Computed values

TlBS$_{2}$ (#166) / r²SCAN+rVV10 / cell volume (hexagonal axes, 72 atoms): 1474 Å³
Fe$_{2}$MgO$_{4}$ (#160) / r²SCAN+U / cell volume (hexagonal axes): 448.1 Å³ / number of formula units Z: 6 / volume per atom: 10.67 Å³